Crystal & Symmetry & Theory & Energy of a vacancy of O in a face [eV] \\
\hline
NiTc2O8 & P-3c1 & r2SCAN+U & 3.46 \\